First-principles data

Calculations on Al3Fe5Ca8O20 [P1] with r2SCAN+U shifted to the HSE06 gap yield a long-wavelength index of refraction of 1.92, an electronic part of the relative permittivity (εel) of 3.70, an index of refraction at 589 nm of 1.97, a zero-frequency electronic birefringence Δn(0) of 0.095, a birefringence at 589 nm of 0.110 and a constringence of 25. Calculations on CaAs2Se4 [C2/c] with r²SCAN yield a cell volume per atom of 28.0 Å³ per atom. Calculations on PdHg2Rb2Br8 [C2/m] with r2SCAN+rVV10 yield a hull distance of 0.0 meV atom⁻¹, an E_coh of 2.49 eV/atom, a crystallographic density Dx of 5.41 g/cm³ and a formation energy E_f calculated with spin–orbit coupling (SOC) of -0.991 eV/atom. Calculations on Ru2Ni2Sr2Si3Ge [C2] with HSE12s+SOC yield a computed band gap Eg of 0.00 eV. With r2SCAN+U+rVV10 and r2SCAN+U, we obtain for Mo6NaCl13 [P-1] a Fröhlich α (holes) of 3.79, a polaronic binding energy of a hole of 112 meV and a mean longitudinal optical phonon energy of 28 meV. Calculations on Sc2Tc3Fe [P63/mmc] with r²SCAN yield a largest site-resolved magnetic moment of 2.69 Bohr magnetons, a spontaneous magnetization of 0.00 T, a magnitude of the spin polarisation P at the Fermi energy of 0.00 % and an energy by which FM order is favored over the best competing order of -19 meV per magnetic atom. Calculations on Cu2AsPO7 [Cm] with r2SCAN+U yield a hull distance of 10 meV atom⁻¹ and a crystallographic density Dx of 4.51 g/cm³. With r2SCAN+rVV10, we obtain for Ni3C(11-23) (R-3c) covered by TaS2(0001) (P6_3/mmc) a work of separation (WoS) of 1.72 J/m², a shortest distance across the interface of 2.11 angstrom and a work function of TaS2 minus that of Ni3C of 0.941 eV. With AMSET without the carriers' screening of phonons (r2SCAN's bands fitted to HSE06's, with spin-orbit coupling), we obtain for PbCdBaP2 [R-3m] (temperature: 600, bands: hse06, carriers: holes, doping: 19) a thermoelectric power from AMSET for 10¹⁹ holes/cm³ at 600 K of 344 μV K⁻¹, a maximum p-type power factor at 600 K from AMSET of 9.8 μW/(cm K²), an AMSET best-axis power factor S²σ at optimal hole doping at 600 K of 11.5 μW/(cm K²), a p-type power factor anisotropy at 600 K (AMSET, best-axis peak over worst-axis value at the same doping) of 1.8 and a p-type zT_max at 600 K for an assumed κ_lat of 0.47. With r2SCAN+rVV10, we obtain for ThCe3Rb3Se8 [R-3m] a spontaneous magnetization of 0.022 T. With HSE06, we obtain for O vacancy in Sr4Ta2O9 [P63/m] (site 12i at 0.08 0.35 0.6) a (−/2−) double acceptor level above the valence band of 5.62 eV and a (−/2−) double acceptor level below the conduction band of 0.28 eV. With r2SCAN+rVV10, we obtain for non-crystalline (Al2O3)0.267(HfO2)0.342(SrO)0.288(Y2O3)0.103 (remark: a learned potential made the glass) a mass density ρm of 5.47 g/cm³. Calculations on YAg5 [C2/m] with r²SCAN yield an imaginary part of the dielectric constant due to interband transitions at 3 eV of 7.8 and an imaginary part of the dielectric constant due to interband transitions at 5 eV of 5.5. With r²SCAN, we obtain for RbC2O2 [C2/m] an incompressibility of 22 GPa. Calculations on V2Ti2AlLiO8 [C222_1] with r2SCAN+U yield a cell volume per atom of 10.3 Å³ per atom. With PET-OMat-S (machine-learned potential), we obtain for AlZnNO [Pmc2_1] a cell volume per atom of 11.4 Å³ per atom. With r²SCAN, we obtain for PdRh5Zr6 [Immm] a spectral extent of optical hyperbolicity of 0.00 eV and a mean imaginary part of the interband dielectric function from 800 to 2500 nm of 33. With r2SCAN+rVV10, we obtain for Nb4CsBr11 [Pmma] an electron effective mass me* along the b direction of 1.7 m_0, an electron mass parallel to the c-axis of 2.1 m_0 and a me* along a of 10 m_0. With r²SCAN, we obtain for BiAsO4 [Cmcm] an energy spacing of the two uppermost valence bands of 0.00 eV. With r²SCAN, we obtain for Al2AuHf6 [P-62m] a cell volume per atom of 20.4 Å³ per atom. Calculations on IrCa2Li2O6 [C2/m] with HSE06 yield a computed band gap Eg of 2.31 eV. With r2SCAN+rVV10, we obtain for Cd2Ba2O2TeSe [P3m1] an effective mass of electrons of 0.25 m_0. Calculations on InGa4N5 [Immm] with r2SCAN+D3(BJ) yield a formation energy per atom of -0.15 eV/atom. With r2SCAN+rVV10, we obtain for Fm-3m NaBr(110) on F-43m CdSe(110), fit 3 a work of separation (WoS) of 0.617 J/m², a shortest distance across the interface of 2.78 angstrom and a dipole-induced potential shift at the interface of -0.856 eV.